crystal; symmetry; functional; remark; result
Ce2VO2Se2; C2/m; r²SCAN shifted to the HSE06 gap; -; "calculated absorption onset energy minus bandgap 0.16 eV; direct-transition absorption onset at α = 10 × 10⁴ cm⁻¹ 2.29 eV; α at 589 nm (direct transitions only) 0.00 per μm; ideal solar conversion efficiency of a 0.5 micron thick PV cell without phonon-assisted absorption 18.0 %"
BiAuS₂; P1; r²SCAN shifted to the HSE06 gap + SOC; -; "calculated absorption onset energy minus bandgap 0.21 eV; direct-transition absorption onset at α = 10 × 10⁴ cm⁻¹ 1.78 eV; α at 589 nm (direct transitions only) 27 per μm; ideal solar conversion efficiency of a 0.5 micron thick PV cell without phonon-assisted absorption 22.8 %"
LiNiPtO₄; Imma; r²SCAN+U shifted to the HSE06 gap; -; "calculated absorption onset energy minus bandgap 0.44 eV; direct-transition absorption onset at α = 10 × 10⁴ cm⁻¹ 2.08 eV; α at 589 nm (direct transitions only) 14 per μm; ideal solar conversion efficiency of a 0.5 micron thick PV cell without phonon-assisted absorption 15.9 %"
Li2YBiTe4; P2/m; r²SCAN+rVV10 shifted to the HSE06 gap; -; "calculated absorption onset energy minus bandgap 0.39 eV; direct-transition absorption onset at α = 10 × 10⁴ cm⁻¹ 2.45 eV; α at 589 nm (direct transitions only) 0.40 per μm; ideal solar conversion efficiency of a 0.5 micron thick PV cell without phonon-assisted absorption 15.8 %"
Rb2HgPdCl6; I4/mmm; r²SCAN+rVV10 shifted to the HSE06 gap; -; "calculated absorption onset energy minus bandgap 0.30 eV; direct-transition absorption onset at α = 10 × 10⁴ cm⁻¹ 2.19 eV; α at 589 nm (direct transitions only) 0.00 per μm; ideal solar conversion efficiency of a 0.5 micron thick PV cell without phonon-assisted absorption 16.1 %"
NbOCl₂; C2/m; r²SCAN+rVV10 shifted to the HSE06 gap; -; "calculated absorption onset energy minus bandgap 0.36 eV; direct-transition absorption onset at α = 10 × 10⁴ cm⁻¹ 3.41 eV; α at 589 nm (direct transitions only) 0.91 per μm; ideal solar conversion efficiency of a 0.5 micron thick PV cell without phonon-assisted absorption 9.0 %"
Cs₃VCl₇; P4/mbm; r²SCAN+U+rVV10 shifted to the HSE06 gap; -; "calculated absorption onset energy minus bandgap 0.23 eV; direct-transition absorption onset at α = 10 × 10⁴ cm⁻¹ 2.80 eV; α at 589 nm (direct transitions only) 0.14 per μm; ideal solar conversion efficiency of a 0.5 micron thick PV cell without phonon-assisted absorption 14.5 %"
CuAsCl; R3̄m; r²SCAN+rVV10 shifted to the HSE06 gap; -; "calculated absorption onset energy minus bandgap 0.26 eV; direct-transition absorption onset at α = 10 × 10⁴ cm⁻¹ 1.66 eV; α at 589 nm (direct transitions only) 18 per μm; ideal solar conversion efficiency of a 0.5 micron thick PV cell without phonon-assisted absorption 22.3 %"
Ba5InTe6; C2/m; r²SCAN+rVV10 shifted to the HSE06 gap; -; "calculated absorption onset energy minus bandgap 0.06 eV; direct-transition absorption onset at α = 10 × 10⁴ cm⁻¹ 0.54 eV; α at 589 nm (direct transitions only) 4.8 per μm; ideal solar conversion efficiency of a 0.5 micron thick PV cell without phonon-assisted absorption 8.6 %"
BaGaAs; Cm; r²SCAN+rVV10 shifted to the HSE06 gap; -; "calculated absorption onset energy minus bandgap 0.59 eV; direct-transition absorption onset at α = 10 × 10⁴ cm⁻¹ 1.44 eV; ideal solar conversion efficiency of a 0.5 micron thick PV cell without phonon-assisted absorption 11.0 %"
GdPSeS₃; P2₁/m; r²SCAN+rVV10 shifted to the HSE06 gap; -; "calculated absorption onset energy minus bandgap 0.51 eV; direct-transition absorption onset at α = 10 × 10⁴ cm⁻¹ 3.64 eV; α at 589 nm (direct transitions only) 0.00 per μm; ideal solar conversion efficiency of a 0.5 micron thick PV cell without phonon-assisted absorption 3.8 %"
Mg₃Nb₆O₁₁; P3̄m1; r²SCAN shifted to the HSE06 gap; -; "calculated absorption onset energy minus bandgap 0.46 eV; direct-transition absorption onset at α = 10 × 10⁴ cm⁻¹ 2.65 eV; α at 589 nm (direct transitions only) 2.0 per μm; ideal solar conversion efficiency of a 0.5 micron thick PV cell without phonon-assisted absorption 18.0 %"
K2Cu2NpS4; C2/m; r²SCAN shifted to the HSE06 gap; -; "calculated absorption onset energy minus bandgap 0.23 eV; direct-transition absorption onset at α = 10 × 10⁴ cm⁻¹ 2.37 eV; α at 589 nm (direct transitions only) 4.1 per μm; ideal solar conversion efficiency of a 0.5 micron thick PV cell without phonon-assisted absorption 22.1 %"
Sr₅Ga₂As₆; Pbam; r²SCAN+rVV10 shifted to the HSE06 gap; -; "calculated absorption onset energy minus bandgap 0.66 eV; direct-transition absorption onset at α = 10 × 10⁴ cm⁻¹ 2.03 eV; α at 589 nm (direct transitions only) 14 per μm; ideal solar conversion efficiency of a 0.5 micron thick PV cell without phonon-assisted absorption 11.5 %"
Na₂ZrTeSe₂; C2/m; r²SCAN+rVV10 shifted to the HSE06 gap; -; "calculated absorption onset energy minus bandgap 0.43 eV; direct-transition absorption onset at α = 10 × 10⁴ cm⁻¹ 2.26 eV; α at 589 nm (direct transitions only) 1.8 per μm; ideal solar conversion efficiency of a 0.5 micron thick PV cell without phonon-assisted absorption 16.1 %"
LiPuI₃; P2₁/m; r²SCAN+rVV10 shifted to the HSE06 gap; -; "calculated absorption onset energy minus bandgap 0.00 eV; direct-transition absorption onset at α = 10 × 10⁴ cm⁻¹ 0.53 eV; α at 589 nm (direct transitions only) 5.9 per μm; ideal solar conversion efficiency of a 0.5 micron thick PV cell without phonon-assisted absorption 13.3 %"
AgBiCr₂O₈; I4̄; r²SCAN shifted to the HSE06 gap; -; "calculated absorption onset energy minus bandgap 0.01 eV; direct-transition absorption onset at α = 10 × 10⁴ cm⁻¹ 2.82 eV; α at 589 nm (direct transitions only) 0.00 per μm; ideal solar conversion efficiency of a 0.5 micron thick PV cell without phonon-assisted absorption 11.4 %"
TlBr; Cmcm; r²SCAN+rVV10 shifted to the HSE06 gap; -; "calculated absorption onset energy minus bandgap 0.08 eV; direct-transition absorption onset at α = 10 × 10⁴ cm⁻¹ 3.56 eV; α at 589 nm (direct transitions only) 0.00 per μm; ideal solar conversion efficiency of a 0.5 micron thick PV cell without phonon-assisted absorption 7.4 %"
C₁₅H₁₂ClN₃O₅; P2₁; r²SCAN+rVV10 shifted to the HSE06 gap; -; "calculated absorption onset energy minus bandgap 0.01 eV; direct-transition absorption onset at α = 10 × 10⁴ cm⁻¹ 2.45 eV; α at 589 nm (direct transitions only) 0.00 per μm; ideal solar conversion efficiency of a 0.5 micron thick PV cell without phonon-assisted absorption 14.0 %"
BaZnPF; P4/nmm; r²SCAN shifted to the HSE06 gap; -; "calculated absorption onset energy minus bandgap 1.44 eV; direct-transition absorption onset at α = 10 × 10⁴ cm⁻¹ 3.50 eV; α at 589 nm (direct transitions only) 0.19 per μm; ideal solar conversion efficiency of a 0.5 micron thick PV cell without phonon-assisted absorption 6.0 %"
Li3DyP2; P-3m1; r²SCAN shifted to the HSE06 gap; 4f levels left out; "calculated absorption onset energy minus bandgap 1.01 eV; direct-transition absorption onset at α = 10 × 10⁴ cm⁻¹ 1.98 eV; α at 589 nm (direct transitions only) 16 per μm; ideal solar conversion efficiency of a 0.5 micron thick PV cell without phonon-assisted absorption 8.4 %"
RbBeScSe3; P21/m; r²SCAN+rVV10 shifted to the HSE06 gap; -; "calculated absorption onset energy minus bandgap 0.43 eV; direct-transition absorption onset at α = 10 × 10⁴ cm⁻¹ 3.04 eV; α at 589 nm (direct transitions only) 0.00 per μm; ideal solar conversion efficiency of a 0.5 micron thick PV cell without phonon-assisted absorption 4.5 %"
AsS₂; C2/m; r²SCAN+rVV10 shifted to the HSE06 gap; -; "calculated absorption onset energy minus bandgap 0.33 eV; direct-transition absorption onset at α = 10 × 10⁴ cm⁻¹ 2.30 eV; ideal solar conversion efficiency of a 0.5 micron thick PV cell without phonon-assisted absorption 18.3 %"
AcInO₂Se; P2₁/m; r²SCAN shifted to the HSE06 gap; -; "calculated absorption onset energy minus bandgap 0.30 eV; direct-transition absorption onset at α = 10 × 10⁴ cm⁻¹ 4.08 eV; α at 589 nm (direct transitions only) 0.00 per μm; ideal solar conversion efficiency of a 0.5 micron thick PV cell without phonon-assisted absorption 6.2 %"
HgRu(SO₄)₂; P1̄; r²SCAN shifted to the HSE06 gap; -; "calculated absorption onset energy minus bandgap 0.17 eV; direct-transition absorption onset at α = 10 × 10⁴ cm⁻¹ 1.51 eV; α at 589 nm (direct transitions only) 24 per μm; ideal solar conversion efficiency of a 0.5 micron thick PV cell without phonon-assisted absorption 26.7 %"
Rb₂AuNpO₆; I4/mmm; r²SCAN shifted to the HSE06 gap; -; "calculated absorption onset energy minus bandgap 0.76 eV; direct-transition absorption onset at α = 10 × 10⁴ cm⁻¹ 3.04 eV; α at 589 nm (direct transitions only) 0.00 per μm; ideal solar conversion efficiency of a 0.5 micron thick PV cell without phonon-assisted absorption 4.3 %"
Cs₃NaPu₂O₉; P3̄m1; r²SCAN shifted to the HSE06 gap; -; "calculated absorption onset energy minus bandgap 0.09 eV; direct-transition absorption onset at α = 10 × 10⁴ cm⁻¹ 3.07 eV; α at 589 nm (direct transitions only) 0.00 per μm; ideal solar conversion efficiency of a 0.5 micron thick PV cell without phonon-assisted absorption 7.1 %"
CsCuS; Pnma; r²SCAN+rVV10 shifted to the HSE06 gap; -; "calculated absorption onset energy minus bandgap 0.00 eV; direct-transition absorption onset at α = 10 × 10⁴ cm⁻¹ 2.94 eV; α at 589 nm (direct transitions only) 0.00 per μm; ideal solar conversion efficiency of a 0.5 micron thick PV cell without phonon-assisted absorption 11.6 %"
In₂GaI₃; Immm; r²SCAN+rVV10 shifted to the HSE06 gap; -; "calculated absorption onset energy minus bandgap 0.16 eV; direct-transition absorption onset at α = 10 × 10⁴ cm⁻¹ 2.59 eV; α at 589 nm (direct transitions only) 3.5 per μm; ideal solar conversion efficiency of a 0.5 micron thick PV cell without phonon-assisted absorption 25.5 %"
Cu(O₂)F; Pmn2₁; r²SCAN shifted to the HSE06 gap; -; "calculated absorption onset energy minus bandgap 0.70 eV; direct-transition absorption onset at α = 10 × 10⁴ cm⁻¹ 1.55 eV; α at 589 nm (direct transitions only) 48 per μm; ideal solar conversion efficiency of a 0.5 micron thick PV cell without phonon-assisted absorption 11.2 %"
ordered Na₀.₇₅Li₀.₂₅At; Cmmm; r²SCAN shifted to the HSE06 gap + SOC; -; "calculated absorption onset energy minus bandgap 0.04 eV; direct-transition absorption onset at α = 10 × 10⁴ cm⁻¹ 3.96 eV; α at 589 nm (direct transitions only) 0.00 per μm; ideal solar conversion efficiency of a 0.5 micron thick PV cell without phonon-assisted absorption 10.6 %"
Hg₃BeSe₄; I4̄2m; r²SCAN+rVV10 shifted to the HSE06 gap; -; "calculated absorption onset energy minus bandgap 0.04 eV; direct-transition absorption onset at α = 10 × 10⁴ cm⁻¹ 2.32 eV; α at 589 nm (direct transitions only) 8.5 per μm; ideal solar conversion efficiency of a 0.5 micron thick PV cell without phonon-assisted absorption 24.9 %"